## BaBrNSr (#166)
r²SCAN+D3(BJ) results
average ε$_∞$: 4.800
directionally averaged long-wavelength refractive index: 2.191